First-principles data

compound & symmetry & case & functional & direction-averaged lattice thermal conductivity at 300 K from the phonon BTE with a machine-learning interatomic potential [W/mK] & highest principal lattice thermal conductivity at 300 K from the Peierls–Boltzmann equation with a machine-learned force field [W/mK] & phonon thermal conductivity κ$_{ph}$ in the direction where it is lowest, from the Boltzmann equation with an ML potential at 300 K [W/mK] & MLIP-based Boltzmann-transport lattice thermal conductivity anisotropy (highest/lowest direction) at 300 K & directionally averaged lattice thermal conductivity κ$_{L}$ of the isotopically pure crystal at 300 K from the phonon BTE with an ML potential [W/mK] & mode-averaged relative phonon linewidth ⟨Γ/ω⟩ (MLFF + BTE, 300 K) [%] \\
\hline
FeSeS & P2$_{1}$/c, monoclinic & temperature: 300, grain: 50 & Boltzmann equation in PET-MAD (on a structure that the potential relaxed and DFT didn't) & 21.90 & 23.70 & 20.3 & 1.16 & 23.50 & 0.3 \\
RbZnAlP$_{2}$ & I$\bar{4}$m2, tetragonal & temperature: 300 & Boltzmann equation in PET-MAD, on a structure that the potential relaxed and DFT didn't & 3.61 & 4.66 & 1.49 & 3.12 & 3.65 & 2.1 \\